{"formula": "monoclinic Ca2WO5", "sg": "C2, no. 5", "xc": "r²SCAN", "elastic stiffness constant C46 [GPa]": -1.2}
{"formula": "Ag2HgGeSeS3", "sg": "Cm", "xc": "r²SCAN", "atomic volume [A^3/atom]": 23.9}
{"formula": "FeCo3Ga2", "sg": "P4/mmm", "xc": "r²SCAN", "average vibrational frequency of the iron atoms [1/cm]": 234, "average vibrational frequency of the cobalt atoms [1/cm]": 208, "average vibrational frequency of the gallium atoms [1/cm]": 188}
{"formula": "ScMoO2", "sg": "P2/c", "case": "(001) surface", "xc": "r²SCAN", "Ead (intact H2, r2SCAN) [eV]": -0.11}
{"formula": "monoclinic ordered RhSn0.5Ge0.5", "sg": "P21/c, no. 14", "xc": "r²SCAN", "(ρλ)_max (worst transport axis) [×10⁻¹⁶ Ω m²]": 31.6}
{"formula": "trigonal Pt2Al3", "sg": "P-3m1, no. 164", "case": "Sc replacing Al (Sc_Al) (6-fold site), substituted fraction x = 1/18", "xc": "r²SCAN", "density of electronic states g(E) within roughly 0.4 eV on either side of the Fermi level [states/eV per atom]": 0.203}
{"formula": "hexagonal Ca2Al3Ge", "sg": "P-6m2, no. 187", "xc": "optB86b-vdW", "remark": "doubtful: it includes the strain energy of another functional's geometry", "E_form [eV atom⁻¹]": -0.36}
{"formula": "Rb2Pd2Hg", "sg": "R-3m", "xc": "r²SCAN+rVV10", "plasma frequency ωp [eV]": 4.11, "root mean square (RMS) electron velocity on the Fermi surface [×10⁵ m/s]": 7.76, "λ × ρ0 [×10⁻¹⁶ Ω m²]": 24.0, "plasma frequency along the direction where it is lowest [eV]": 2.69, "plasma frequency along the direction where it is highest [eV]": 4.66, "ρλ product along the best axis [×10⁻¹⁶ Ω m²]": 19.4}
{"formula": "Ta2PtSe6", "sg": "C2/m", "xc": "r²SCAN+rVV10", "optical reflectivity R at 450 nm [%]": 35, "optical reflectivity R at 550 nm [%]": 34, "optical reflectivity R at 633 nm [%]": 34, "optical reflectivity R at 650 nm [%]": 34}
{"formula": "L12 MnNi3", "case": "Sn replacing Ni (Sn_Ni), substituted fraction x = 1/24", "xc": "PBEsol", "density of electronic states g(E) within roughly 0.4 eV on either side of the Fermi level [states/eV per atom]": 1.019, "spin polarization near the Fermi level [%]": 18.01, "highest spin magnetic moment among all atomic sites [Bohr magnetons]": 3.138}
{"formula": "monoclinic Ni6Ga2Al", "sg": "C2/m, no. 12", "xc": "PET-OMat-S (machine-learned potential)", "E_form [eV atom⁻¹]": -0.31}
{"formula": "monoclinic Ir19Al17Si25", "sg": "Cm, no. 8", "case": "neutral vacancy on the Ir sublattice (V_Ir), Ir-rich limit", "xc": "r²SCAN", "formation enthalpy [eV]": 0.52}